Computed values

According to r2SCAN, Br as an interstitial at the interface of Si0.5Ge0.5 on Si(110) (0.6×10¹⁴ per cm²) (remark: another sort of site lies lower; the alloy is an ordered stand-in) has an interface segregation energy E_seg with respect to bulk Si of -0.24 eV and an interfacial segregation energy relative to bulk Si0.5Ge0.5 of 0.03 eV.
At the HSE06 level, Te in place of Si at the interface of NiSi2(001) on Si(001) (1.69×10¹⁴ per cm²) (remark: a lone dopant may differ; an idealized interface; the same calculation in r2SCAN failed its lab check) shows an interfacial segregation energy relative to bulk NiSi2 of -1.15 eV and a change in n-type Schottky barrier height (doped − undoped) of -0.24 eV.
According to r2SCAN, hafnium substitution for titanium at the TiSi(101)/Si(001) interface (1.69×10¹⁴/cm²) (remark: an idealized interface; this method failed its lab check) has an interfacial segregation energy relative to bulk TiSi of -0.02 eV and a change in n-type Schottky barrier height (doped − undoped) of -0.01 eV.
According to r2SCAN, the GaAs/Ge(110) heterojunction with Si replacing an interfacial Ge atom (0.73×10¹⁴/cm²) has an interface segregation energy E_seg with respect to bulk Ge of -0.04 eV and a shift in band alignment of GaAs with respect to germanium of -0.01 eV.
At the HSE06 level, Al substituting for Si at the Mo(110)/4H-SiC(0001) interface (1.22×10¹⁴/cm²) (remark: the reference site may not be converged; a lone dopant may differ; an idealized interface; the same calculation in r2SCAN failed its lab check on Si and Ge) shows a dopant segregation energy, 4H-SiC bulk to interface of -1.18 eV.
At the HSE06 level, yttrium substitution for molybdenum at the MoSi2(110)/Si(001) interface (1.12×10¹⁴/cm²) (remark: another sort of site lies lower; an idealized interface; the same calculation in r2SCAN failed its lab check) shows an interfacial segregation energy relative to bulk MoSi2 of -2.77 eV and a change in n-type Schottky barrier height (doped − undoped) of -0.21 eV.
At the HSE06 level, H as an interstitial at the interface of C49-TiSi2(010) on Si(001) (1.69×10¹⁴ per cm²) (remark: another sort of site lies lower; the contact is strongly strained; an idealized interface; the same calculation in r2SCAN failed its lab check) shows an interface segregation energy E_seg with respect to bulk Si of -1.64 eV, a dopant energy at the interface minus that in bulk C49-TiSi2 of -0.94 eV and a partitioning energy of the impurity between C49-TiSi2 and Si, referenced to bulk Si of -0.71 eV.
At the r2SCAN level, Ge in place of Al, Ga or In at the interface of In0.5Al0.5As on In0.5Ga0.5As(001) (1.44×10¹⁴ per cm²) shows an interfacial segregation energy relative to bulk In0.5Ga0.5As of 0.01 eV, an interfacial segregation energy relative to bulk In0.5Al0.5As of -0.09 eV and a partition energy E_part (in In0.5Al0.5As − in In0.5Ga0.5As) of 0.10 eV.
According to r2SCAN, Pt(110)/β-Ga2O3(100) interface with F on the O site (1.89×10¹⁴/cm²) (remark: the reference site may not be converged; a lone dopant may differ; an idealized interface; this method failed its lab check on Si and Ge) has a segregation energy E_seg from the β-Ga2O3 bulk to the interface of -1.37 eV.